First-principles data

The (10-14) surface of ScHfN2 in R-3m was studied in PET-MAD, where its ΔE$_{ads}$ of undissociated H$_{2}$ (relaxed and computed with an ML potential) equals -0.07 eV. Within HSE06, manganese incorporated on the strontium sublattice in Sr$_{2}$O(CN$_{2}$) in No. 166 (remark: further charges may be stable) is found to have a transition level ε(-/3-) measured from the VBM of 4.88 eV and a transition level ε(-/3-) measured down from the CBM of 0.03 eV.